GW (G0W0@PBEsol) run on zinc-blende ZnS [F-43m, #216], -1.6% strain applied along the [111] axis finished: computed band gap = 3.3 eV [expt.: unstrained ZnS (β, F-43m): band gap = 3.6 eV (0 K)]